Task: estimate the BLYP result for Sr-åkermanite (Sr2MgSi2O7).
Answer: volume of the unit cell (24 atoms) 349.7 Å³

Q: What does DFT-HSE06 give for tetragonal Li2ZnSiSe4 (space group I-4)?
A: The cell volume V is 367.5 Å³ and the number of atoms in the cell is 16.

Task: estimate the DFT-r2SCAN result for InAlCl4 (space group Pnma).
Answer: volume of the conventional unit cell (24 atoms) 714.5 Å³

Q: What does DFT-r2SCAN give for orthorhombic CaFeTa2N4 (space group Cmcm)?
A: The volume of the conventional unit cell (32 atoms) is 356.8 Å³.

Task: estimate the DFT-r2SCAN result for stannite Cu2MnGeSe4.
Answer: cell volume 357.0 Å³, number of atoms in the cell 16 and volume per atom 22.31 Å³

Q: What does DFT-PBE give for cubic HfSiO4 (space group F-43m)?
A: The cell volume is 555.1 Å³ and the number of atoms in the cell is 24.

Task: estimate the MACE-MPA-0 (machine-learned potential) result for orthorhombic Zr3SiS (space group Cmcm).
Answer: cell volume V (Z = 4) 384.6 Å³ and volume per atom 19.23 Å³

Q: What does r2SCAN+rVV10 give for hexagonal Y3CuAs2O2 (space group P-6m2)?
A: The unit cell volume is 288.2 Å³ and the number of atoms in the cell is 16.

Q: What does r2SCANh give for C15 RbBi2?
A: The unit cell volume (24 atoms) is 894.7 Å³.

Q: What does WC give for monoclinic Sn3SSeTe (space group Cm) (remark: doubtful)?
A: The unit cell volume (Z = 2) is 330.2 Å³ and the volume per atom is 27.52 Å³.

Q: What does DFT-r2SCAN give for TiMo2 (space group P-3m1)?
A: The unit cell volume (Z = 1) is 47.36 Å³.

Task: estimate the MACE-MPA-0 (machine-learned potential) result for cubic La4O (space group Pm-3m).
Answer: unit cell volume (5 atoms) 141.5 Å³

Q: What does DFT (LDA) give for monoclinic YInSb2S8 (space group C2/m)?
A: The conventional cell volume is 528.0 Å³ and the number of formula units Z is 2.

Task: estimate the DFT-PBEsol result for triclinic Lu3Sc3Se4S4 (space group P-1).
Answer: volume of the conventional unit cell (Z = 1) 302.9 Å³

Q: What does PET-OMAD-S (machine-learned potential) give for tetragonal AuIn2SbTe2 (space group I-4m2)?
A: The unit cell volume is 400.9 Å³ and the number of formula units Z is 2.

Q: What does GFN1-xTB (tight binding) give for tetragonal Ag4Cl3Br (space group P4/mmm)?
A: The cell volume is 159.2 Å³, the number of formula units Z is 1 and the volume per atom is 19.90 Å³.

Task: estimate the MACE-MPA-0 (machine-learned potential) result for cubic Ba4Co (space group Pm-3m).
Answer: unit-cell volume (Z = 1) 253.4 Å³

Task: estimate the DFT-r2SCAN result for La3Cu2Al7 (space group R-3m).
Answer: volume of the conventional unit cell (hexagonal axes) 720.4 Å³, number of atoms in the cell 36 and volume per atom 20.01 Å³

Task: estimate the HSE06+D3 result for Pb2PdCl6 (space group P21/c).
Answer: cell volume 448.2 Å³ and number of atoms in the cell 18

Q: What does DFT-HSE06 give for monoclinic Cu2Ga4P2SeS3 (space group C2)?
A: The cell volume is 479.0 Å³, the number of atoms in the cell is 24 and the volume per atom is 19.96 Å³.

Task: estimate the rVV10 result for monoclinic Ni2CuS6 (space group C2/m).
Answer: unit-cell volume 306.5 Å³, number of atoms in the cell 18 and volume per atom 17.03 Å³

Q: What does r2SCAN+U give for tetragonal MnSeO4 (space group I-4)?
A: The volume of the unit cell is 230.2 Å³ and the number of formula units Z is 2.

Q: What does r2SCAN+rVV10 give for tetragonal Na2CdO2 (space group I4/mmm)?
A: The unit cell volume (Z = 2) is 149.4 Å³ and the volume per atom is 14.94 Å³.

Q: What does rev-vdW-DF2 give for rhombohedral LuOCl (space group R-3m)?
A: The volume of the conventional unit cell (hexagonal axes, Z = 6) is 331.6 Å³.